Computed values

According to DFT-PBEsol, CoNi3SiGe in P-6m2 has a unit-cell volume of 65.76 Å³ and a number of formula units Z of 1.
According to DFT-PBEsol, Ti3CrTe6 in R-3 has a unit-cell volume (hexagonal axes) of 697.3 Å³ and a number of formula units Z of 3.
At the PET-OMat-S (machine-learned potential) level, Hf3N (hafnium nitride) in No. 182 shows a unit-cell volume of 139.6 Å³ and a number of atoms in the cell of 8.
At the r²SCAN+U level, Ba2FeCrO5 (barium iron chromium oxide) in No. 194 shows a unit-cell volume (36 atoms) of 555.5 Å³.
According to r²SCAN+rVV10, Pb3Te4 (lead telluride) in No. 166 has a unit-cell volume (hexagonal axes) of 712.1 Å³ and a number of formula units Z of 3.
At the DFT (LDA) level, CdHg2Te3 (cadmium mercury telluride) in No. 156 shows a unit-cell volume (Z = 1) of 194.7 Å³.
According to DFT (r2SCAN), intermetallic Mn3Ni2Rh in No. 164 has a unit-cell volume of 78.06 Å³ and a number of formula units Z of 1.
According to DFT (r2SCAN), Sn2RhCoTi2Li2 in No. 115 has a unit-cell volume (8 atoms) of 117.3 Å³.
At the DFT (r2SCAN) level, NaSeO2F in No. 11 shows a unit-cell volume (10 atoms) of 147.7 Å³.
At the DFT (r2SCAN) level, Co2AlSi2 in P-3m1 shows a unit-cell volume of 60.15 Å³, a number of atoms in the cell of 5 and a volume per atom of 12.03 Å³.
At the PET-OMat-S (machine-learned potential) level, Zn3STe2 in P3m1 shows a unit-cell volume (Z = 1) of 158.2 Å³.
At the r²SCAN+rVV10 level, MgMn2As2 (magnesium manganese arsenide) in No. 164 shows a unit-cell volume of 96.25 Å³ and a number of atoms in the cell of 5.